Crystal & Symmetry & Functional & Result \\
\hline
ScTeBr & Pmmn & r2SCAN & shear modulus 11 GPa; Young's modulus (Y) 28 GPa \\
Ca2Mn9O13 & P-1 & r2SCAN+U & shear modulus 54.0 GPa; Young's modulus (Y) 142 GPa; ν 0.32; mass density 4.84 g/cm^3; hydrostatic bulk modulus 125 GPa; universal anisotropy index (5G_V/G$_R$ + K$_V$/K$_R$ − 6) 0.46 \\
Ga$_2$CrTi$_8$ & Immm & r2SCAN & shear modulus 58.2 GPa; Young's modulus (Y) 147 GPa; ν 0.27; mass density 5.29 g/cm^3; hydrostatic bulk modulus 103 GPa; universal anisotropy index (5G_V/G$_R$ + K$_V$/K$_R$ − 6) 0.20 \\
Rh4Sn3Te & Pm & r2SCAN & shear modulus 62.2 GPa; Young's modulus (Y) 162 GPa; ν 0.31; mass density 9.96 g/cm^3; hydrostatic bulk modulus 136 GPa; universal anisotropy index (5G_V/G$_R$ + K$_V$/K$_R$ − 6) 0.66 \\
Zr$_6$ZnN$_4$ & Cmcm & r2SCAN & shear modulus 110 GPa; Young's modulus (Y) 277 GPa; ν 0.26; mass density 7.07 g/cm^3; hydrostatic bulk modulus 194 GPa; universal anisotropy index (5G_V/G$_R$ + K$_V$/K$_R$ − 6) 0.13 \\
Cu$_2$Bi$_2$LaO$_4$S$_2$ & I4/mmm & r2SCAN+rVV10 & shear modulus 35.7 GPa; Young's modulus (Y) 92.8 GPa; ν 0.30; mass density 7.41 g/cm^3; hydrostatic bulk modulus 73.8 GPa; universal anisotropy index (5G_V/G$_R$ + K$_V$/K$_R$ − 6) 0.65 \\
ZnHf$_4$P & I422 & r2SCAN & shear modulus 82.3 GPa; Young's modulus (Y) 206 GPa; ν 0.25; mass density 12.1 g/cm^3; hydrostatic bulk modulus 138 GPa; universal anisotropy index (5G_V/G$_R$ + K$_V$/K$_R$ − 6) 0.20 \\
Ta$_3$S$_2$ & Aem2 & r2SCAN & shear modulus 76.1 GPa; Young's modulus (Y) 191 GPa; ν 0.25; mass density 11 g/cm^3; hydrostatic bulk modulus 126 GPa; universal anisotropy index (5G_V/G$_R$ + K$_V$/K$_R$ − 6) 0.17 \\
Sr5Ga6O14 & P21/c & r2SCAN & shear modulus 37.5 GPa; Young's modulus (Y) 99.6 GPa; ν 0.33; mass density 4.93 g/cm^3; hydrostatic bulk modulus 94.6 GPa; universal anisotropy index (5G_V/G$_R$ + K$_V$/K$_R$ − 6) 1.1 \\
barium hexafluoroplatinate(IV) (BaPtF$_6$) & R$\bar{3}$ & r2SCAN & shear modulus 26.5 GPa; Young's modulus (Y) 66.5 GPa; ν 0.25; mass density 6.52 g/cm^3; hydrostatic bulk modulus 44.4 GPa; universal anisotropy index (5G_V/G$_R$ + K$_V$/K$_R$ − 6) 0.41 \\
Al$_3$Ru$_4$Hf & Pmmm & r2SCAN & shear modulus 106 GPa; Young's modulus (Y) 274 GPa; ν 0.29; mass density 9.69 g/cm^3; hydrostatic bulk modulus 215 GPa; universal anisotropy index (5G_V/G$_R$ + K$_V$/K$_R$ − 6) 0.02 \\
InMg$_3$N$_3$ & P2/m & r2SCAN & shear modulus 62 GPa; Young's modulus (Y) 159 GPa \\